r²SCAN predicts that Sc₃CSb (space group Cmcm) has a reflectance (λ = 450 nm) of 42 %, a reflectance (λ = 550 nm) of 40 %, a reflectance (λ = 633 nm) of 39 % and a reflectance (λ = 650 nm) of 39 %.